* Mn₂NiAgSb₂ in R3m: DFT (PBEsol) volume of the unit cell (hexagonal axes, 18 atoms) 338.0 Å³, volume per atom 18.78 Å³
* TiNbV2O9Cl in P4/n: r²SCAN+U+rVV10 unit-cell volume (Z = 2) 391.7 Å³
* Ge2TeS3 in C2: HSE06 hybrid DFT unit cell volume 333.7 Å³, number of formula units Z 2
* Pb₄Sn₂SeTe₅ in P3m1: DFT (PBEsol) cell volume 381.0 Å³, number of formula units Z 1
* AgCd2AlTe4 in P1: r2SCAN meta-GGA unit cell volume 529.9 Å³, number of atoms in the cell 16
* Ba₈Sr₇Bi₈ZnIn₈O₄₈ in P1: B3LYP volume of the unit cell 1204 Å³, number of formula units Z 1
* Fe₉Al₇In₅ in P1: PET-OMat-S (machine-learned potential) unit cell volume 323.0 Å³, number of formula units Z 1, volume per atom 15.38 Å³
* InAl3N4 in Pm: PET-OMAD-S (machine-learned potential) unit cell volume 93.00 Å³, number of atoms in the cell 8